Calculated properties

m-ZrO₂, vacancy–vacancy complex (Va_O–Va_Zr) by r²SCAN (remark: v_Zr can rearrange into a lower defect) -> pairing energy for (Va_O-Va_Zr)²⁻ formed from Va_O²⁺ + Va_Zr⁴⁻ (positive if bound) 3.04 eV, pairing energy for (Va_O-Va_Zr)³⁻ formed from Va_O⁺ + Va_Zr⁴⁻ (positive if bound) 1.77 eV
zincblende Si₀.₅Ge₀.₅, carbon–hydrogen complex (C_Si–Hᵢ), atomically ordered alloy by r²SCAN (remark: C_Si–H_i can rearrange into a lower defect; C_Si(0) can rearrange into a lower defect) -> pairing energy for (C_Si-Hᵢ)⁰ formed from C_Si⁰ + Hᵢ⁰ (positive if bound) 1.46 eV
HfO2 (Pca21), F on O's site next to a vacancy of O by HSE -> pairing energy for Fermi level at the host's own trapped hole's level (positive if bound) -0.27 eV, pairing energy for Fermi energy at mid-gap (positive if bound) -0.27 eV, pairing energy for neutral defects (positive if bound) 0.55 eV
beta-Ga₂O₃ (C2/m, #12), beryllium–vacancy complex (Be_Ga–Va_Ga) by r²SCAN (remark: Be_Ga–v_Ga(0) can rearrange into a lower defect; Be_Ga–v_Ga can rearrange into a lower defect; v_Ga(+1) can rearrange into a lower defect; the host may rearrange around v_Ga(+1); v_Ga can rearrange into a lower defect) -> pairing energy for (Be_Ga-Va_Ga)⁰ formed from Be_Ga⁻ + Va_Ga⁺ (positive if bound) 0.06 eV
4H-SiC, boron–phosphorus complex (B_C–P_C) by HSE -> pairing energy for Fermi energy at the valence band edge (positive if bound) 0.21 eV, pairing energy for Fermi energy at mid-gap (positive if bound) 0.49 eV, pairing energy for Fermi energy at the conduction band edge (positive if bound) 0.49 eV, pairing energy for neutral defects (positive if bound) 3.04 eV
wurtzite GaN (P63mc), Ca on Ga's site next to Sn on Ga's site by HSE -> pairing energy for Fermi energy at the valence band edge (positive if bound) 0.16 eV, pairing energy for Fermi energy at mid-gap (positive if bound) 0.44 eV, pairing energy for Fermi energy at the conduction band edge (positive if bound) 0.44 eV, pairing energy for neutral defects (positive if bound) 3.15 eV
ZnGaInO₄ (P2/m, #10), magnesium–nitrogen complex (Mg_Zn–N_O), atomically ordered alloy by HSE (remark: Mg_Zn–N_O(+5) has rearranged away from the named sites; Mg_Zn–N_O(+5) may not be converged; N_O(+5) may not be converged) -> pairing energy for (Mg_Zn-N_O)⁵⁺ formed from Mg_Zn⁰ + N_O⁵⁺ (positive if bound) -0.55 eV
wurtzite AlN (P6₃mc, #186), lithium–magnesium complex (Li_Al–Mg_Al) by r²SCAN -> pairing energy for (Li_Al-Mg_Al)⁺ formed from Li_Al⁺ + Mg_Al⁰ (positive if bound) 0.11 eV, pairing energy for (Li_Al-Mg_Al)⁰ formed from Li_Al⁰ + Mg_Al⁰ (positive if bound) 0.38 eV, pairing energy for (Li_Al-Mg_Al)⁻ formed from Li_Al⁰ + Mg_Al⁻ (positive if bound) 0.18 eV, pairing energy for (Li_Al-Mg_Al)²⁻ formed from Li_Al⁻ + Mg_Al⁻ (positive if bound) -0.32 eV, pairing energy for (Li_Al-Mg_Al)³⁻ formed from Li_Al²⁻ + Mg_Al⁻ (positive if bound) -1.18 eV